| crystal | symmetry | functional | result |
|---|---|---|---|
| SrCuIn5 | I4mm | DFT (r2SCAN) | volume of the unit cell (Z = 6) 1076 Å³; volume per atom 25.62 Å³ |
| RhAgCu2 | Pmm2 | DFT (r2SCAN) | unit cell volume (Z = 1) 54.62 Å³; volume per atom 13.65 Å³ |